We ran DFT (r2SCAN) on Y2CoAu (Amm2, no. 38) and found that its magnitude of the Co spin magnetic moment with spin-orbit coupling is 1.48 Bohr magnetons.
When NpGa2 (P6/mmm, no. 191) is calculated with DFT (r2SCAN), the magnitude of the Np spin magnetic moment with spin-orbit coupling is 3.65 Bohr magnetons.
When FeIr7 (Fm-3m, no. 225) is calculated with DFT (r2SCAN), the magnitude of the Fe spin magnetic moment with spin-orbit coupling is 3.34 Bohr magnetons.
We ran DFT (r2SCAN) on InRhIrO6 (P-31c, no. 163) and found that its magnitude of the Rh spin magnetic moment with spin-orbit coupling is 0.41 Bohr magnetons, its magnitude of the Ir spin magnetic moment with spin-orbit coupling is 0.78 Bohr magnetons, its magnitude of the O spin magnetic moment with spin-orbit coupling is 0.18 Bohr magnetons and its total spin magnetic moment with spin-orbit coupling is 2.78 μB per formula unit.
We ran DFT (r2SCAN) on Y4CoSn (C2/c, no. 15) and found that its magnitude of the Y spin magnetic moment with spin-orbit coupling is 0.15 Bohr magnetons and its magnitude of the Co spin magnetic moment with spin-orbit coupling is 1.12 Bohr magnetons.
We ran DFT (r2SCAN) on Ba2GdTaO6 (Fm-3m, no. 225) and found that its magnitude of the Gd spin magnetic moment with spin-orbit coupling is 6.81 Bohr magnetons and its total spin magnetic moment with spin-orbit coupling is 6.97 μB per formula unit.
We ran r2SCAN+rVV10 on Cu2AuF8 (C2/m) and found that its magnitude of the Cu spin magnetic moment with spin-orbit coupling is 0.41 Bohr magnetons and its total spin magnetic moment with spin-orbit coupling is 1.01 μB per formula unit.
We ran r2SCAN+rVV10 on TaRuSe4 (Pmn21) and found that its magnitude of the Ru spin magnetic moment with spin-orbit coupling is 0.56 Bohr magnetons.
We ran r2SCAN+U on Sr2NpMoO6 (P21/c, no. 14) and found that its magnitude of the Np spin magnetic moment with spin-orbit coupling is 1.85 Bohr magnetons, its magnitude of the Mo spin magnetic moment with spin-orbit coupling is 1.68 Bohr magnetons and its total spin magnetic moment with spin-orbit coupling is 4.88 μB per formula unit.
We ran DFT (r2SCAN) on Ra3Yb4O9 (R32, no. 155) and found that its magnitude of the Yb spin magnetic moment with spin-orbit coupling is 0.85 Bohr magnetons and its total spin magnetic moment with spin-orbit coupling is 3.66 μB per formula unit.
We ran r2SCAN+rVV10 on TaVTe3 (C2/m, no. 12) and found that its magnitude of the Ta spin magnetic moment with spin-orbit coupling is 0.19 Bohr magnetons and its magnitude of the V spin magnetic moment with spin-orbit coupling is 1.05 Bohr magnetons.
When Cr3SeI6Br (P3m1, no. 156) is calculated with r2SCAN+U+rVV10, the magnitude of the Cr spin magnetic moment with spin-orbit coupling is 3.12 Bohr magnetons, the magnitude of the Se spin magnetic moment with spin-orbit coupling is 0.28 Bohr magnetons and the total spin magnetic moment with spin-orbit coupling is 9.05 μB per formula unit.
When HgCdF6 (R-3, no. 148) is calculated with DFT (r2SCAN), the magnitude of the Hg spin magnetic moment with spin-orbit coupling is 0.56 Bohr magnetons and the magnitude of the F spin magnetic moment with spin-orbit coupling is 0.21 Bohr magnetons.
When Ba2UBe2P4 (C2/m, no. 12) is calculated with DFT (r2SCAN), the magnitude of the U spin magnetic moment with spin-orbit coupling is 1.71 Bohr magnetons and the total spin magnetic moment with spin-orbit coupling is 1.84 μB per formula unit.
When RaV2(P2O7)2 (P-1, no. 2) is calculated with r2SCAN+U, the magnitude of the V spin magnetic moment with spin-orbit coupling is 1.53 Bohr magnetons and the total spin magnetic moment with spin-orbit coupling is 4.00 μB per formula unit.
When Hf6MnSe2 (P-62m) is calculated with DFT (r2SCAN), the magnitude of the Mn spin magnetic moment with spin-orbit coupling is 2.10 Bohr magnetons and the total spin magnetic moment with spin-orbit coupling is 2.03 μB per formula unit.
We ran r2SCAN+rVV10 on Rb3U2HfTe6 (C2/m, no. 12) and found that its magnitude of the U spin magnetic moment with spin-orbit coupling is 2.64 Bohr magnetons and its magnitude of the Hf spin magnetic moment with spin-orbit coupling is 0.37 Bohr magnetons.
When LiMnNpO6 (P42nm, no. 102) is calculated with DFT (r2SCAN), the magnitude of the Mn spin magnetic moment with spin-orbit coupling is 2.43 Bohr magnetons.
We ran DFT (r2SCAN) on TiCuAuIn (F-43m) and found that its magnitude of the Ti spin magnetic moment with spin-orbit coupling is 0.45 Bohr magnetons.
We ran DFT (r2SCAN) on MnAu2Zn8 (Immm, no. 71) and found that its magnitude of the Mn spin magnetic moment with spin-orbit coupling is 3.61 Bohr magnetons and its total spin magnetic moment with spin-orbit coupling is 3.43 μB per formula unit.
When Bi2AuPuO8 (P-1, no. 2) is calculated with DFT (r2SCAN), the magnitude of the Pu spin magnetic moment with spin-orbit coupling is 0.91 Bohr magnetons and the total spin magnetic moment with spin-orbit coupling is 0.94 μB per formula unit.
When MnIr5Al6 (Cmmm, no. 65) is calculated with DFT (r2SCAN), the magnitude of the Mn spin magnetic moment with spin-orbit coupling is 1.63 Bohr magnetons.
We ran r2SCAN+rVV10 on RbPuSiS4 (P-1, no. 2) and found that its magnitude of the Pu spin magnetic moment with spin-orbit coupling is 4.59 Bohr magnetons and its total spin magnetic moment with spin-orbit coupling is 4.85 μB per formula unit.
When Mn3Pt (Pmmn, no. 59) is calculated with DFT (r2SCAN), the magnitude of the Pt spin magnetic moment with spin-orbit coupling is 0.15 Bohr magnetons.
We ran r2SCAN+rVV10 on Tl5AmS4 (C2/m) and found that its magnitude of the Am spin magnetic moment with spin-orbit coupling is 5.64 Bohr magnetons and its total spin magnetic moment with spin-orbit coupling is 5.84 μB per formula unit.
When Fr3AgF6 (C2/m, no. 12) is calculated with DFT (r2SCAN), the magnitude of the Ag spin magnetic moment with spin-orbit coupling is 0.94 Bohr magnetons and the magnitude of the F spin magnetic moment with spin-orbit coupling is 0.16 Bohr magnetons.
When Sr2FeHfO6 (C2/m, no. 12) is calculated with r2SCAN+U, the magnitude of the Fe spin magnetic moment with spin-orbit coupling is 3.47 Bohr magnetons.
When ThNpS2 (R-3m, no. 166) is calculated with DFT (r2SCAN), the magnitude of the Np spin magnetic moment with spin-orbit coupling is 3.43 Bohr magnetons and the total spin magnetic moment with spin-orbit coupling is 3.81 μB per formula unit.
When Tl2VBr4F2 (I4/mmm, no. 139) is calculated with r2SCAN+U+rVV10, the magnitude of the V spin magnetic moment with spin-orbit coupling is 0.74 Bohr magnetons.
We ran DFT (r2SCAN) on TiTa14W (Cmmm, no. 65) and found that its magnitude of the Ti spin magnetic moment with spin-orbit coupling is 0.45 Bohr magnetons and its total spin magnetic moment with spin-orbit coupling is 1.23 μB per formula unit.
We ran r2SCAN+rVV10 on K3Ce3SnSe8 (R-3m, no. 166) and found that its magnitude of the Ce spin magnetic moment with spin-orbit coupling is 0.84 Bohr magnetons and its total spin magnetic moment with spin-orbit coupling is 2.41 μB per formula unit.
When AcScIrO6 (P312) is calculated with DFT (r2SCAN), the magnitude of the Ir spin magnetic moment with spin-orbit coupling is 1.11 Bohr magnetons and the magnitude of the O spin magnetic moment with spin-orbit coupling is 0.16 Bohr magnetons.